DFT results

Compound & Symmetry & Method & Average Al-site bond length (6 nearest neighbors) [Å] \\
\hline
Al3Te2Se2 & C2/m & r2SCAN meta-GGA & 2.736 \\